Simulation summary

* Ba₂NiUO₆ [Fm3̄m, no. 225], iron at an interstitial site (Feᵢ): r²SCAN+U binding energy of a single interstitial Fe atom -2.55 eV, volume change on inserting one Fe atom 24.3 Å^3, change in the cell's net magnetic moment due to a single iron interstitial -2 μ_B